Simulation summary

YF3 in P-3c1 / r2SCAN meta-GGA / single-crystal elastic constant C11 215 GPa / single-crystal elastic constant C12 104 GPa / single-crystal elastic constant C13 83.0 GPa / single-crystal elastic constant C33 265 GPa / single-crystal elastic constant C44 51.4 GPa / single-crystal elastic constant C14 -2.8 GPa
Co8Cu in I4/mmm / r2SCAN meta-GGA / average net Bader charge per Co atom 0.02 e / average net Bader charge per Cu atom -0.15 e
PtPd₆Co in No. 12 / r2SCAN meta-GGA / size of the spin moment per cobalt atom with spin-orbit interaction included 2.36 Bohr magnetons / size of the spin moment per palladium atom with spin-orbit interaction included 0.28 Bohr magnetons / size of the spin moment per platinum atom with spin-orbit interaction included 0.32 Bohr magnetons / net spin moment with SOC 4.18 μB per formula unit
Al₂PtPd₉ in No. 123 / r2SCAN meta-GGA / ΔEf -0.42 eV/atom
LuMn4Cu3O12 in Im-3 / GGA-PBEsol (remark: doubtful) / ΔEf -1.66 eV/atom
MoBa₂O₅ in No. 1 / r2SCAN meta-GGA (remark: signs depend on the cell's orientation) / frequency-doubling coefficient d12 -0.04 pm/V / frequency-doubling coefficient d32 0.02 pm/V / frequency-doubling coefficient d31 0.01 pm/V / frequency-doubling coefficient d16 0.01 pm/V
PdY₆Se₅ in No. 12 / r2SCAN meta-GGA / bulk modulus B0 72 GPa
Zn₂CaSb₂ in No. 38, Sn on the Sb site (SnSb) (8-fold site), 1 in 12 / r2SCAN meta-GGA / density of states within about 0.4 eV of the Fermi energy 0.196 states/eV per atom
Ta4CoP in P4/mcc / LAK / theoretical bandgap energy 0.00 eV
Bi₂Sc₂Sr₂P in No. 139 / r²SCAN+rVV10 / volume 29.9 Å3/atom
Zr₃C₂N in No. 164 / rev-vdW-DF2 (remark: doubtful: it includes the strain energy of another functional's geometry) / ΔEf -1.36 eV/atom
Mg₂La in No. 194, (101̄1) slab, terminated by a half layer of Mg, with 2 Mg beneath / r2SCAN meta-GGA / γ_surf 0.87 J m-2
CoLi₄Cl₆ in No. 9 / r²SCAN+U / Vzz at the Co nucleus 2.92 ×10²¹ V/m² / η of the EFG at Co 0.63 / Co quadrupolar coupling magnitude 29.6 MHz / position of the highest-frequency peak in the cobalt NQR spectrum 6.09 MHz
SnLaCa₂ in No. 123 / r2SCAN meta-GGA / average net Bader charge per Ca atom 1.11 e / average net Bader charge per La atom 0.47 e / average net Bader charge per Sn atom -2.40 e
Co₅MnHf₆ in No. 65 / r2SCAN meta-GGA / hafnium 5d density of states at the Fermi energy per eV per hafnium atom 0.48 / manganese 3d density of states at the Fermi energy per eV per manganese atom 0.59 / cobalt 3d density of states at the Fermi energy per eV per cobalt atom 0.21
LaInO₃(100) [Pnma]/CuInSe₂(110) [I4̄2d] interface / r²SCAN+rVV10 with HSE06 band edges / valence band discontinuity ΔEv (positive if higher in LaInO₃) -2.33 eV / conduction band discontinuity ΔEc (positive if higher in LaInO₃) 1.28 eV
C₃H₇PO₂ in No. 2, at 4 GPa / HSE06+D3 / theoretical bandgap energy 5.17 eV
Ho2CuGe4O12 in P-1 / r2SCAN meta-GGA (remark: 4f levels left out; 4f moments left out) / ∂Eg/∂p 9.5 meV/GPa / theoretical ∂Eg/∂(ln V) -0.90 eV / volume scaling exponent of the magnetic moment 0.04 / B 94.8 GPa
Co7Pd in Fm-3m / r2SCAN meta-GGA / volume-normalised absorption cross-section of a small spherical particle in water over 400–700 nm 14 μm²/μm³ / volume-normalised absorption cross-section of a small spherical particle in water over 700–1350 nm 3.6 μm²/μm³
ordered Co₅Si₀.₅Ge₀.₅ in No. 44 / GGA-PBEsol (remark: doubtful: it relaxed to a cell whose proportions differ from the given one's by over 8%) / ΔEf -0.14 eV/atom
AgPd₄ in No. 166, +1% uniaxial strain along [11-20] / r2SCAN meta-GGA (remark: doubtful: the average over energy may be far from the value at the Fermi level itself, and can even change the other way) / density of states within about 0.2 eV of the Fermi energy 1.567 states/eV per atom
RhSbTe in No. 198 / r2SCAN meta-GGA (remark: signs depend on the cell's orientation) / piezoelectric tensor component e14 0.19 C/m²
Au₂Os₂Hf₃ in No. 146 / r2SCAN meta-GGA / adsorption energy E_ads of H at the r2SCAN level -1.17 eV
Cu2AuF8 in C2/m / r²SCAN+rVV10 / shortest Cu–F distance 1.77 Å / shortest Au–F distance 1.92 Å
SnLa₃O₃ in No. 12, (001) slab, O-terminated, with La beneath / r2SCAN meta-GGA / electron work function 1.64 eV
Pd3Pb3Bi4 in R-3 / r²SCAN+rVV10 / ΔEf -0.15 eV/atom
Tl4CrI6 in Cccm / r²SCAN+U+rVV10 / me* 5.30 mₑ
RuNi₅ in No. 65 / r2SCAN meta-GGA / nickel 3d density of states at the Fermi energy per eV per nickel atom 0.78 / ruthenium 4d density of states at the Fermi energy per eV per ruthenium atom 0.65
ZrY₂S₅ in No. 62, at 300 K / r2SCAN meta-GGA / lattice thermal conductivity (κl) along [100] 2.8 W m⁻¹ K⁻¹ / κph ∥ b 3.6 W m⁻¹ K⁻¹ / lattice thermal conductivity along the c axis 3.5 W m⁻¹ K⁻¹
SnBi₁₂O₂₀ in No. 197, Mn on the Sn site (MnSn) / r²SCAN with HSE06 band edges (remark: Its formation energy is below zero at every Fermi level, so either the crystal takes up this defect in bulk, or a competing phase that would limit it isn't listed) / 0–0 transition energy for hole capture starting from charge state -2 2.19 eV / lattice reorganization energy λ (h⁺ capture, initial q = -2) 1.20 eV / mean phonon energy Eph for capture of a hole by the -2 charge state 41 meV / lower-bound Huang-Rhys factor for capture of a hole by the defect with charge -2 29.4 / classical hole capture barrier (q = -2) 0.20 eV / luminescence band maximum for radiative capture of a hole by the defect with charge -2 0.99 eV
ZnSr₅Ba₂ in No. 55 / r2SCAN meta-GGA / volume 51.6 Å3/atom
In₃AgLa₂ in No. 156, at 6 GPa / r2SCAN meta-GGA / volume 25.5 Å3/atom